DFT results

| Crystal | Space group | Method | Remark | Result |
|---|---|---|---|---|
| CsRb2Ge2Br7 | C2/m | r2SCAN+rVV10 | - | unit cell volume 841.7 Å³; number of atoms in the cell 24 |
| O1-NiO2 | P-3m1 | PBE+D3(BJ) | - | unit cell volume (Z = 1) 30.21 Å³ |
| Fr2Zn2Te3 | C2/m | PET-MAD-S 1.6 (machine-learned potential) | - | unit cell volume 556.4 Å³; number of atoms in the cell 14 |
| C26H30N2NiO4P2S4 | P-1 | r2SCAN+rVV10 | - | unit cell volume (Z = 1) 710.7 Å³ |
| Ca2SnSb2 | Immm | MACE-MPA-0 (machine-learned potential) | - | unit cell volume (Z = 2) 296.0 Å³ |
| TiZr5C3 | R3 | SG4 | - | unit cell volume (hexagonal axes) 440.1 Å³; number of formula units Z 3 |
| Ba2HfO4 | I4/mmm | PET-OMAD-S (machine-learned potential) | - | unit cell volume (Z = 2) 229.6 Å³; volume per atom 16.40 Å³ |
| CSi9 | I-4 | PET-OMat-S (machine-learned potential) | - | unit cell volume (20 atoms) 357.6 Å³ |
| ScAl3O6 | Pm | PBE | - | unit cell volume 107.4 Å³; number of formula units Z 1; volume per atom 10.74 Å³ |
| Sn2GeSi2 | C2/m | MACE-MPA-0 (machine-learned potential) | - | unit cell volume 525.7 Å³; number of formula units Z 4; volume per atom 26.28 Å³ |
| MnRh2Sb | I4/mmm | SevenNet-0 (machine-learned potential) | doubtful: it relaxed to a cell whose proportions differ from the given one's by over 8% | unit cell volume (Z = 2) 125.6 Å³; volume per atom 15.70 Å³ |
| TlAgF5 | Immm | r2SCAN | - | unit cell volume 240.8 Å³; number of formula units Z 2 |